Simulation summary

Zn2BeSTe2 in P63mc, no. 186 by DFT-r2SCAN → CBM effective mass 0.20 m_e
C15H16N2O5S in P-1, no. 2 by r2SCAN+rVV10 → CBM effective mass 20.00 m_e
Tl2SrSe2O8 in R-3m, no. 166 by vdW-DF-cx → CBM effective mass 0.80 m_e
C16H4F6P2Se2 in P-1, no. 2 by rVV10 → CBM effective mass 3.72 m_e
SrRa4O5 in I4/m, no. 87 by DFT-r2SCAN (remark: doubtful) → CBM effective mass 0.52 m_e
CoPbCsCl5 in C2/c, no. 15 by r2SCAN+U+rVV10 → CBM effective mass 11.00 m_e
trigonal Se in P3121, no. 152, +4.5% uniaxial deformation along [11-20] by rev-vdW-DF2 → CBM effective mass 0.13 m_e
Rb3CeHo2S6 in C2/m by r2SCAN+rVV10 → CBM effective mass 0.70 m_e
Ga4CdP4S in R3m, no. 160 by r2SCAN+D3(BJ)-ATM (remark: doubtful) → CBM effective mass 0.16 m_e
KTl2ZnF5 in Immm by DFT-r2SCAN → CBM effective mass 0.78 m_e
La5O10Te2Br3 in C2/m, no. 12 by DFT-r2SCAN → CBM effective mass 1.30 m_e
InFeNa2O4 in P2/m, no. 10 by r2SCAN+U → CBM effective mass 2.50 m_e
Nb3Cl8 in P-3m1, no. 164 by r2SCAN+rVV10 → CBM effective mass 6.80 m_e
WTi3N6 in Cmc21, no. 36, with the lattice vectors of Zr3WN6 by DFT-PBEsol → CBM effective mass 1.15 m_e
ZrZnCu2S4 in I-42m, no. 121 by DFT-r2SCAN → CBM effective mass 1.10 m_e
HfLa2BaO6 in R3, no. 146 by DFT-r2SCAN → CBM effective mass 0.60 m_e
Ag2RbF3 in Pmmn, no. 59 by DFT-r2SCAN → CBM effective mass 0.51 m_e
PuBeLaN3 in P-1, no. 2 by DFT-r2SCAN → CBM effective mass 1.60 m_e
Cs2RbBi3Te2SSe3 in P1 by DFT-PBEsol → CBM effective mass 0.16 m_e
Ba4TeSe2S in Imma, no. 74 by r2SCAN+rVV10 → CBM effective mass 0.45 m_e
Na2La2Se3S in Cm by r2SCAN+D3(BJ)-ATM (remark: doubtful) → CBM effective mass 0.63 m_e
As2TeSeCl2 in P-1, no. 2 by rVV10 (remark: doubtful) → CBM effective mass 0.48 m_e
CdPbLi2O4 in I-42m, no. 121 by DFT-r2SCAN → CBM effective mass 0.26 m_e
SrBa3Ge2O6 in P-3m1, no. 164, (10-10) biaxial strain, ε_∥ = +2%, ε_⊥ = 0 by rev-vdW-DF2 (remark: doubtful) → CBM effective mass 0.76 m_e